DFT results

According to rVV10, boron monosulfide (Fmm2, No. 42) has a cell volume V of 224.4 Å³, a number of atoms in the cell of 16 and a volume per atom of 14.03 Å³.
At the r²SCAN+rVV10 level, NbAgSiS₄ (Pm, No. 6) shows a cell volume V (Z = 10) of 1415 Å³.
At the r²SCAN+D4 level, ZnAsSe₂S (P1̄, No. 2) shows a volume of the unit cell of 229.0 Å³, a number of atoms in the cell of 10 and a volume per atom of 22.90 Å³.
According to SevenNet-0 (machine-learned potential), Ni₂AuIn₂ intermetallic (P3m1, No. 156) has a unit cell volume (5 atoms) of 86.82 Å³.
According to PET-MAD-S 1.6 (machine-learned potential), InAl2N3 (Imm2) has a volume of the conventional unit cell (Z = 2) of 143.1 Å³ and a volume per atom of 11.92 Å³.
According to DFT-r2SCAN, barium cerium platinum oxide (Ba₂CePtO₆) (Fm3̄m, No. 225) has a unit cell volume (Z = 4) of 600.4 Å³.
According to OFR2, Ni3Cu5 (Cmmm) has a unit cell volume of 173.6 Å³ and a number of atoms in the cell of 16.
According to DFT-PBEsol, TlSeO₃F (P2₁/m, No. 11) has a volume of the conventional unit cell of 194.3 Å³ and a number of atoms in the cell of 12.
At the DFT-r2SCAN level, La₇Pt₄Sn₂ intermetallic (I4cm, No. 108) shows a unit cell volume of 1487 Å³, a number of formula units Z of 4 and a volume per atom of 28.60 Å³.
According to PBE+D3(BJ)+SOC, ordered BeTe₀.₂₅Se₀.₇₅ (P4̄3m, No. 215) has a unit-cell volume of 144.2 Å³, a number of atoms in the cell of 8 and a volume per atom of 18.03 Å³.
According to DFT-r2SCAN, HfPdAg (Cmcm) has a unit cell volume (12 atoms) of 210.6 Å³.
According to DFT-r2SCAN, barium palladium oxide (Ba₆Pd₂O) (C2/c, No. 15) has a volume of the unit cell of 1620 Å³ and a number of formula units Z of 4.
According to DFT-r2SCAN, YZn5 (P6/mmm) has a unit cell volume of 99.24 Å³ and a number of atoms in the cell of 6.
According to DFT-r2SCAN, strontium lanthanum iron oxide (Sr₂La₂Fe₄O₁₁) (P4/mmm, No. 123) has a unit cell volume of 239.0 Å³, a number of atoms in the cell of 19 and a volume per atom of 12.58 Å³.
According to DFT-PBEsol, Zn₄BeSe₃Te₂ (Imm2, No. 44) has a unit cell volume of 466.6 Å³ and a number of formula units Z of 2.
At the DFT-PBE level, cobalt nickel arsenide (CoNiAs₂) (P3̄m1, No. 164) shows a unit cell volume (4 atoms) of 56.54 Å³.
At the DFT-PBEsol level, NbZrSi₂As₂ (P4mm, No. 99) shows a conventional cell volume of 100.2 Å³, a number of atoms in the cell of 6 and a volume per atom of 16.70 Å³.
At the DFT-HSE06 level, strontium copper selenide (SrCu₂Se₂) (P3̄m1, No. 164) shows a volume of the conventional unit cell of 107.2 Å³ and a number of formula units Z of 1.
According to DFT-r2SCAN, lanthanum gallium iridium oxide (La₃Ga₃Ir₂O₁₂) (Ia3̄d, No. 230) has a unit cell volume (Z = 8) of 2085 Å³.
At the DFT-r2SCAN level, Ta₃RuRh₂ intermetallic (P4/mmm, No. 123) shows a volume of the unit cell of 94.26 Å³ and a number of formula units Z of 1.
At the SOGGA level, MgNi2Ga (P4/mmm) shows a unit-cell volume (Z = 1) of 49.73 Å³ and a volume per atom of 12.43 Å³.
According to DFT-r2SCAN, zirconium titanium lead nitride (ZrTiPbN₂) (Cmcm, No. 63) has a conventional cell volume of 354.9 Å³ and a number of formula units Z of 4.
According to DFT-PBEsol, Nb₄B₂SnSe (Amm2, No. 38) has a volume of the unit cell (Z = 2) of 246.8 Å³ and a volume per atom of 15.43 Å³.
According to rigid-ion Morse (force field), ordered Ba₀.₅Sr₀.₅TiO₃ (I4mm, No. 107) (remark: doubtful) has a cell volume (20 atoms) of 249.3 Å³.